DFT results

[r²SCAN] La2In3Al2 [C2/m]: quadrupole coupling size (Al) = 7.05 MHz, highest NQR line (Al) = 1.96 MHz